Calculated properties

Calculations on Hf3TiSn4O12 (Pm, #6) with r2SCAN with the gap of HSE06, with independent particles yield a max. principal RI (λ = 633 nm) of 2.42.